- Pd3Au (I4/mmm): DFT-r2SCAN conventional cell volume 124.4 Å³, number of formula units Z 2
- PbSnNb6 (Pm-3): PET-OMat-S (machine-learned potential) unit cell volume 153.7 Å³, number of atoms in the cell 8, volume per atom 19.21 Å³
- Rb2NbBr2I4 (I4/mmm): SevenNet-l3i5 (machine-learned potential) unit cell volume (18 atoms) 739.0 Å³
- Ga2AuCoLa (P4/nmm): MACE-MPA-0 (machine-learned potential) unit cell volume 195.2 Å³, number of atoms in the cell 10
- SeO2 (P4_2/mbc): PET-OMat-S+D3(BJ) (machine-learned potential) unit-cell volume (24 atoms) 361.2 Å³
- Ta2Nb3HfC6 (P3m1): DFT (LDA) unit cell volume (Z = 1) 133.3 Å³
- CdPb3Se4 (R-3m): DFT-PBEsol cell volume V (hexagonal axes) 642.2 Å³, number of formula units Z 3, volume per atom 26.76 Å³
- Ca4Y2Th2Te11 (P-3m1): r²SCAN+rVV10 cell volume (19 atoms) 669.2 Å³